Calculated properties

ML α-In2Se3 (octahedral In down) on an Au(100) electrode | r²SCAN+rVV10 with HSE06 band edges (remark: this method failed a lab check: a barrier's change between two contacts, against spectra) | n-type SBH: -0.437 eV | p-type SBH: 1.974 eV
Al8Fe4La (P1) | r²SCAN | magnetic moment per atom: 0.6 μB per atom
AgSr4 (Fdd2) | r²SCAN | minimum Sr–Ag interatomic distance: 3.14 angstrom
CuCr2O7·2H2O (P21/c) | r²SCAN+U+rVV10 | copper electric field gradient (Vzz): -18.1 ×10²¹ V/m² | asymmetry parameter η of the Cu EFG tensor: 0.26 | size of the Cu NMR quadrupolar coupling CQ: 96.3 MHz | highest nuclear quadrupole resonance frequency of copper: 48.7 MHz
S2Si (P21/c), B at the Si position (B_Si) | r²SCAN+rVV10 with HSE06 band edges | no. of unpaired electrons for defect charge +1: 0.00 | no. of unpaired electrons for defect charge 0: 1 | no. of unpaired electrons for defect charge -1: 0.00
Mo4O16Rb4Th (C2/c), O monovacancy (V_O), site (0.18, 0.29, 0.08), multiplicity 8, Wyckoff letter f | HSE (remark: further charges may be stable) | double donor level (1+/2+) above Ev: 3.09 eV | double donor level (1+/2+) below Ec: 2.06 eV | donor level (0/1+) above Ev: 4.24 eV
Ba3Al2Si2 (Immm) | r²SCAN | resistivity at 300 K with current parallel to a: 42 μΩ cm | ρ (I ∥ b) at 300 K: 110 μΩ cm | ρc(300 K): 950 μΩ cm
Br5FrK4 (Immm) | r²SCAN+rVV10 | K 3p electron count per atom (filled states): 6.0 | centre of gravity of the occupied K 3p states with respect to the top of the valence band: -11.75 eV | Br 4p electron count per atom (filled states): 5.8 | centre of gravity of the occupied Br 4p states with respect to the top of the valence band: -0.63 eV
ZrVSe3Te (P3m1) | mBEEF | magnetic moment per atom: 0.2 μB per atom
Mo2O16P4Sr (P21/c) | r²SCAN+U | strontium electric field gradient (Vzz): -7.74 ×10²¹ V/m² | asymmetry parameter η of the Sr EFG tensor: 0.75 | size of the Sr NMR quadrupolar coupling CQ: 57.1 MHz | highest nuclear quadrupole resonance frequency of strontium: 9.07 MHz | molybdenum electric field gradient (Vzz): 2.15 ×10²¹ V/m² | asymmetry parameter η of the Mo EFG tensor: 0.84
Mg5AgAu4 (P4/mmm) | r²SCAN | hyperbolic bandwidth: 0.00 eV | ⟨ε2^inter⟩ (800–2500 nm): 24
La3Pt8Rh (R-3m) | r²SCAN | NN Pt–Pt separation: 2.71 angstrom | minimum Rh–Pt interatomic distance: 2.72 angstrom | minimum La–Pt interatomic distance: 3.11 angstrom
Ga2S2Se (Cc), evaluated at temperature T = 600 K | r²SCAN | lattice thermal conductivity along the a axis: 2.8 W/m-K | κph ∥ b: 2.5 W/m-K | c-axis lattice thermal conductivity: 4.0 W/m-K
C10H16ClN2S4Sb (P-1) | r²SCAN+rVV10 | hole effective mass along a direction 6° from [1−10]: 11 m_e | hole effective mass along a direction 29° from [110]: 17 m_e | effective hole mass along a direction tilted 11° from the c axis: 36 m_e
Ni2GeP (Pbcm) | r²SCAN | unscreened intraband plasma energy: 5.48 eV | minimum principal-axis bare plasma energy ħω_p,min: 5.09 eV | negative of the ratio of the real to the imaginary part of the permittivity at 633 nm: 0.43 | αs (opaque sample): 36 % | visible light transmittance of a 10 nm film: 30 % | ⟨ε2^inter⟩ (800–2500 nm): 29
HfZr2TaN4 (P2/m) | r²SCAN | hafnium electric field gradient (Vzz): -1.60 ×10²¹ V/m² | asymmetry parameter η of the Hf EFG tensor: 0.67 | size of the Hf NMR quadrupolar coupling CQ: 130 MHz | highest nuclear quadrupole resonance frequency of hafnium: 26.6 MHz | tantalum electric field gradient (Vzz): -2.24 ×10²¹ V/m² | asymmetry parameter η of the Ta EFG tensor: 0.42
InNi5 (Cmmm) | PET-OMat-S (machine-learned potential) | V/N: 12 A^3/atom
Co4Mn3Pt (P-4m2) | rev-vdW-DF2 (remark: doubtful: it includes the strain energy of another functional's geometry) | ΔEf: 0.0 eV per atom
Co2NPV3 (Fd-3m) | GGA-PBEsol | ρ_calc: 7.33 g/cm3 | energy relative to competing phases: 6 meV per atom | N(EF): 0.80 per eV per atom
ZnSiO3 (Ibam) | r²SCAN | minimum Si–O interatomic distance: 1.62 angstrom | minimum Zn–O interatomic distance: 1.95 angstrom
Al2Cu2Ni2TiZr (P-4m2) | r²SCAN | copper electric field gradient (Vzz): 0.69 ×10²¹ V/m² | asymmetry parameter η of the Cu EFG tensor: 0.67 | size of the Cu NMR quadrupolar coupling CQ: 3.69 MHz | highest nuclear quadrupole resonance frequency of copper: 1.98 MHz
Ge13Rh4Sm3 (Pm-3n) | r²SCAN | average QTAIM atomic volume of Sm: 17.5 Å^3 | average QTAIM atomic volume of Rh: 18.1 Å^3 | average QTAIM atomic volume of Ge: 18.6 Å^3
Ba2O13Sr3V3 (P63/m) | r²SCAN+U | magnetic moment per atom: 0.0 μB per atom
rhombohedral BiFeO3 (R3c) | Boltzmann equation in r²SCAN | off-diagonal share of the lattice thermal conductivity at 300 K from r2SCAN Boltzmann transport: 15.71 % | r2SCAN Boltzmann-equation mean phonon linewidth relative to frequency at 300 K: 5.08 %
Sc2SeSF2 (P4mm), 1 + 1 superlattice | PET-MAD-S 1.6 (machine-learned potential) | G_VRH: 52.28 GPa | Hill-averaged Young's modulus: 135.0 GPa | maximum zone-centre phonon frequency ω_max of the modelled cell: 374.0 cm-1 | Poisson's ratio (Voigt–Reuss–Hill average): 0.291 | polycrystalline longitudinal elastic wave velocity vl: 6.245 km s⁻¹ | vt (polycrystal): 3.388 km s⁻¹
junction between CdTe and Mg0.0625Cd0.9375Te, pseudomorphic on CdTe(001) | HSE06+SOC | ΔEc (second layer relative to the first layer): 0.0570 eV | ΔEv (first layer relative to the second layer): 0.0357 eV | calculated bandgap of the first layer: 1.27 eV | calculated bandgap of the second layer: 1.36 eV
Fe5IrTi6 (Cmmm) | r²SCAN | Ir local moment: 0.11 μB
Cr2MoO9Sr3 (P-3m1) | r²SCAN+U | minimum Mo–O interatomic distance: 1.91 angstrom | minimum Cr–O interatomic distance: 1.93 angstrom | minimum Sr–O interatomic distance: 2.64 angstrom
Br2CeSe2 (C2/m) | r²SCAN+rVV10 | E_above_hull: 66 meV per atom | cohesion energy: 4.03 eV per atom | ρ_calc: 4.89 g/cm3
Rb2Se4Te (C2/m), evaluated at temperature T = 300 K | r²SCAN+rVV10 | median vg of heat-carrying phonons along the direction of lowest κ: 0.86 km s⁻¹ | median lifetime of heat-carrying phonons along the direction of lowest thermal conductivity: 6.1 ps
La3Rb4S8Y (R-3m) | r²SCAN+rVV10 | minimum Y–S interatomic distance: 2.80 angstrom | minimum La–S interatomic distance: 2.89 angstrom | minimum Rb–S interatomic distance: 3.33 angstrom
ZnScVO4 (C2/m) | r²SCAN+U | average QTAIM atomic volume of Zn: 11.0 Å^3 | average QTAIM atomic volume of Sc: 8.1 Å^3 | average QTAIM atomic volume of V: 7.9 Å^3 | average QTAIM atomic volume of O: 12.9 Å^3